DFT results

Q: What does r2SCAN give for tetragonal CuTiSc (P4/nmm)?
A: The unit cell volume is 104.1 Å³ and the number of atoms in the cell is 6.

Q: What does PBE+D3 give for orthorhombic Ca$_{2}$BaSb$_{2}$ (Cmc2$_{1}$)?
A: The unit cell volume (20 atoms) is 727.8 Å³.

Q: What does MACE-MPA-0+D3(BJ) (machine-learned potential) give for monoclinic ordered Sc$_{0.6}$Ga$_{0.4}$N (C2/m)?
A: The unit cell volume is 210.2 Å³ and the number of atoms in the cell is 20.

Q: What does PBE give for cubic NbLi$_{3}$S$_{4}$ (P$\bar{4}$3m)?
A: The unit cell volume (Z = 1) is 232.3 Å³.

Q: What does r2SCAN give for MgV2O6 (I4/mmm)?
A: The unit cell volume is 991.4 Å³ and the number of formula units Z is 4.

Q: What does r2SCAN give for trigonal Sn$_{4}$CuPt$_{3}$ (P$\bar{3}$m1)?
A: The unit cell volume (Z = 1) is 159.1 Å³ and the volume per atom is 19.89 Å³.

Task: estimate the r²SCAN+rVV10 result for Rb2TeCl4 (P4/mmm).
Answer: unit cell volume 235.3 Å³ and number of formula units Z 1

Q: What does r2SCAN give for tetragonal Os$_{4}$CuV$_{5}$ (P4/mmm)?
A: The unit cell volume (Z = 1) is 133.2 Å³.

Q: What does PBEsol give for orthorhombic In$_{2}$La$_{3}$ (Immm)?
A: The unit cell volume (Z = 2) is 305.3 Å³.

Task: estimate the SCAN0 result for tetragonal Be$_{2}$GeSiP$_{4}$ (I$\bar{4}$).
Answer: unit cell volume 268.2 Å³, number of atoms in the cell 16 and volume per atom 16.76 Å³

Q: What does HSE06 give for rhombohedral PbIn$_{2}$MgCl$_{6}$ (R3)?
A: The unit cell volume (hexagonal axes) is 893.5 Å³ and the number of formula units Z is 3.

Q: What does mBEEF give for tetragonal AuMoHf$_{2}$ (P4/mmm)?
A: The unit cell volume (Z = 1) is 72.58 Å³.